DFT results

compound & symmetry & method & result \\
\hline
triclinic KTi2Br8 & P-1 & r²SCAN+U+rVV10 & unit cell volume (Z = 2) 763.2 Å³ \\
trigonal Mg3Sn3S5Se & P3m1 & PET-OMAD-S (machine-learned potential) & unit-cell volume (Z = 1) 252.2 Å³ \\
monoclinic InAl5Sb6 & Cm & r²SCAN+rVV10 & conventional cell volume (48 atoms) 1463 Å³ \\
tetragonal ThCo2Zn2 & I4/mmm & DFT (r2SCAN) & cell volume V (10 atoms) 166.6 Å³ \\
cubic HfTc2Sb & Fm-3m & DFT (r2SCAN) & unit cell volume (Z = 4) 268.3 Å³; volume per atom 16.77 Å³ \\
monoclinic ordered Hf0.5Zr0.5SSe & P21/m & HSE06+D3 & volume of the conventional unit cell (12 atoms) 294.7 Å³ \\
tetragonal Mg5Pd4Fe & P4/mmm & DFT (r2SCAN) & cell volume V 157.1 Å³; number of atoms in the cell 10; volume per atom 15.71 Å³ \\
monoclinic HfVO4F & C2/m & DFT (r2SCAN) & unit cell volume (28 atoms) 371.8 Å³; volume per atom 13.28 Å³ \\
rhombohedral Li8PtO6 & R-3 & DFT-LDA & cell volume (hexagonal axes) 366.5 Å³; number of atoms in the cell 45 \\
Y4FeRuCo2 & Pm & DFT (PBEsol) & unit cell volume (Z = 1) 161.3 Å³ \\
BiInTe & Pnma & r²SCAN+rVV10 & unit cell volume (12 atoms) 414.6 Å³ \\
tetragonal Hf3Mo2N3 & I4/mmm & DFT (r2SCAN) & volume of the conventional unit cell (Z = 2) 204.5 Å³ \\
K2HgTe & Fm-3m & hybrid DFT (HSE06) & volume of the conventional unit cell 588.1 Å³; number of atoms in the cell 16 \\
Na2BiSbSe4 & Imma & r²SCAN+rVV10 & unit cell volume 825.0 Å³; number of formula units Z 4 \\
trigonal FeNpBr6 & P-31m & r²SCAN+U+rVV10 & unit-cell volume (8 atoms) 253.3 Å³ \\
monoclinic TiMo & C2/m & hybrid DFT (HSE06) & conventional cell volume (Z = 6) 189.7 Å³ \\
orthorhombic LaNiHf2N4 & Cmcm & DFT (r2SCAN) & volume of the conventional unit cell (Z = 4) 400.3 Å³; volume per atom 12.51 Å³ \\
orthorhombic Ca2Ga3 & Immm & DFT (PBEsol) & cell volume V (Z = 2) 224.6 Å³ \\
cubic CuRu2P2I2 & F-43m & DFT (PBE) & unit cell volume 1202 Å³; number of atoms in the cell 56 \\
rhombohedral ordered Sc0.5In0.5N & R-3m & DFT (PBE) & unit cell volume (hexagonal axes, 12 atoms) 148.7 Å³; volume per atom 12.39 Å³ \\
Cr2RuS5 & C2/c & r²SCAN+rVV10 & cell volume 2570 Å³; number of atoms in the cell 160 \\
Hf3Zr3CoBi2 & P-62m & AM05 & volume of the unit cell 188.8 Å³; number of atoms in the cell 9 \\
rhombohedral CoSnF6 & R-3 & DFT (PBE) & cell volume V (hexagonal axes) 351.4 Å³; number of atoms in the cell 24 \\
cubic RbVBr6 & F-43m & hybrid DFT (HSE06) & cell volume (Z = 4) 1183 Å³ \\
monoclinic ordered Ga0.6Al0.4P0.8Sb0.2 & Cm & GFN1-xTB (tight binding) & unit-cell volume (20 atoms) 456.2 Å³ \\
CHP5O3 & Cc & DFT-LDA & unit-cell volume 539.8 Å³; number of formula units Z 4 \\
tetragonal Mo4NbN4 & I4/m & DFT (PBEsol) & unit-cell volume 191.0 Å³; number of formula units Z 2 \\
In2PSb & R3m & DFT (PBEsol) & cell volume V (hexagonal axes) 358.3 Å³; number of atoms in the cell 12 \\
orthorhombic ordered Cd0.5Mg0.5S & Pmn21 & optB88-vdW & cell volume V (8 atoms) 193.6 Å³ \\
monoclinic Na2MnIrO6 & P21/c & DFT (r2SCAN) & volume of the unit cell (20 atoms) 203.6 Å³ \\
triclinic Ni2SnRuO6 & P-1 & r²SCAN+U+rVV10 & unit cell volume (20 atoms) 211.8 Å³ \\
KTP-type KGa(PO4)F & - & DFT (r2SCAN) & unit cell volume 838.4 Å³; number of atoms in the cell 64 \\